First-principles data

| Crystal | Space group | Theory | Cell volume V (24 atoms) [Å³] |
|---|---|---|---|
| Na3Ni2TaO6 | C2/m | r²SCAN+U+rVV10 | 255.4 |